First-principles data

Calculations on NaCr2NbO6 in R3 with PBE+U yield a unit-cell volume (hexagonal axes) of 339.3 Å³, a number of atoms in the cell of 30 and a volume per atom of 11.31 Å³.